Simulation summary

HSE06 predicts that intermetallic Gd₃Co₂Zn (space group P4/mmm) has a cell volume (Z = 1) of 133.0 Å³.
HSE06 gives the cesium thallium copper bromide CsTlCu₂Br₄ (space group I222) (remark: doubtful: it relaxed to a cell whose proportions differ from the given one's by over 8%) a cell volume (16 atoms) of 602.8 Å³.
r2SCAN predicts that the lanthanum iridium silicide LaIr₂Si₂ (space group I4/mmm) has a cell volume (10 atoms) of 176.6 Å³.
MACE-MPA-0 (machine-learned potential) predicts that intermetallic YAuSn (space group P6₃mc) has a cell volume of 144.3 Å³ and a number of formula units Z of 2.
r2SCAN gives Ti₄GeN₂ (space group Cmcm) a cell volume of 344.7 Å³ and a number of formula units Z of 4.
PBEsol predicts that the calcium indium phosphide CaIn₂P₂ (space group P6₃/mmc) has a cell volume of 242.1 Å³ and a number of formula units Z of 2.
PBEsol predicts that intermetallic Ti₃Mo₃Ga₄ (space group Amm2) has a cell volume of 304.1 Å³ and a number of formula units Z of 2.
r²SCAN+rVV10 predicts that C₉H₂₁ClF₃N₃Si (space group R3c) has a cell volume (hexagonal axes, 228 atoms) of 1865 Å³.
SG4 gives Al₅GaPBi₂Sb₃ (space group Cm) a cell volume of 675.1 Å³ and a number of atoms in the cell of 24.
r2SCAN predicts that intermetallic Cu₂AgAu₂Zn₂ (space group C2/m) has a cell volume (14 atoms) of 207.1 Å³.
r²SCAN+D3(BJ) predicts that the magnesium cadmium chloride Mg₂CdCl₆ (space group C2/m) has a cell volume of 411.8 Å³ and a number of atoms in the cell of 18.
r2SCAN predicts that V3C2 (space group R-3c) has a cell volume (hexagonal axes) of 305.0 Å³, a number of atoms in the cell of 30 and a volume per atom of 10.17 Å³.
PBEsol predicts that intermetallic MgAgZnSn (space group F4̄3m) has a cell volume (16 atoms) of 307.4 Å³ and a volume per atom of 19.21 Å³.
HSE06 gives BaSi2 (space group P6/mmm) a cell volume of 74.11 Å³ and a number of formula units Z of 1.
r²SCAN+rVV10 gives HfGeSe (space group P4/nmm) a cell volume (6 atoms) of 111.9 Å³ and a volume per atom of 18.65 Å³.
PET-OMAD-S (machine-learned potential) predicts that intermetallic LaPtIn₃ (space group I4mm) (remark: doubtful: it relaxed to a cell whose proportions differ from the given one's by over 8%) has a cell volume of 242.0 Å³, a number of atoms in the cell of 10 and a volume per atom of 24.20 Å³.